DFT results

According to r²SCAN+D3(BJ), NbW3Se7Te (P3m1) has a unit cell volume (Z = 1) of 256.9 Å³.